Computed values

Formula, Symmetry, Functional, Volume of the conventional unit cell (hexagonal axes) [Å³], Number of atoms in the cell
ordered AlP₀.₅As₀.₅, R3m, r²SCAN, 260.7, 12